Computed values

r²SCAN+rVV10 predicts that Tl$_{2}$AgSbS$_{4}$ (No. 9) has a volume of the conventional unit cell (32 atoms) of 863.4 Å³.
GGA-PBEsol predicts that Sr4In2N (I41/amd) has a volume of the conventional unit cell (28 atoms) of 815.5 Å³ and a volume per atom of 29.12 Å³.
r²SCAN predicts that Ag$_{4}$Au$_{5}$ (No. 139) has a volume of the conventional unit cell of 313.2 Å³ and a number of formula units Z of 2.
r²SCAN predicts that Zn$_{2}$(AsO$_{4}$)(OH) (No. 58) has a volume of the conventional unit cell of 428.0 Å³ and a number of atoms in the cell of 36.
PET-OMat-S (machine-learned potential) gives Pd$_{5}$Ag$_{4}$ (No. 139) a volume of the conventional unit cell of 293.5 Å³ and a number of atoms in the cell of 18.
r²SCAN+rVV10 predicts that HgCd$_{7}$Te$_{8}$ (No. 216) has a volume of the conventional unit cell of 2216 Å³ and a number of formula units Z of 4.
optPBE-vdW gives Pt$_{2}$NiCoAl$_{6}$ (No. 156) a volume of the conventional unit cell of 152.1 Å³, a number of atoms in the cell of 10 and a volume per atom of 15.21 Å³.
MACE-MPA-0 (machine-learned potential) gives Pb$_{5}$SnS$_{5}$Te (No. 156) a volume of the conventional unit cell of 352.8 Å³, a number of atoms in the cell of 12 and a volume per atom of 29.40 Å³.
PET-OMat-S (machine-learned potential) predicts that Ir$_{4}$Pt$_{2}$NiRhAl$_{4}$ (No. 107) has a volume of the conventional unit cell of 335.2 Å³ and a number of formula units Z of 2.
MACE-MPA-0 (machine-learned potential) predicts that Mn$_{4}$Ni$_{5}$PdCu$_{2}$ (No. 107) has a volume of the conventional unit cell of 303.3 Å³, a number of formula units Z of 2 and a volume per atom of 12.64 Å³.
HSE predicts that wadeite-type Rb$_{2}$HfSi$_{3}$O$_{9}$ has a volume of the conventional unit cell (Z = 2) of 445.2 Å³ and a volume per atom of 14.84 Å³.
revTPSS predicts that W3Fe (Fm-3m) (remark: not the ground state) has a volume of the conventional unit cell of 231.3 Å³, a number of atoms in the cell of 16 and a volume per atom of 14.46 Å³.